Simulation summary

With HSE06 hybrid DFT, we obtain for a disordered solid solution of Bi2Te2Se0.467S0.533 (R-3m, rhombohedral) a calculated gap bowing of 0.10 eV.
Calculations on a disordered solid solution of Cu2HgGe0.467Sn0.533S4 (I-42m, tetragonal) with HSE06 hybrid DFT yield a calculated gap bowing of 0.04 eV.